Simulation summary

Crystal	Space group	Functional	Remark	Relative energy vs. the P42/mnm polymorph [meV per atom]
wurtzite BeO	#186	WC	doubtful: it includes the strain energy of another functional's geometry	-19.04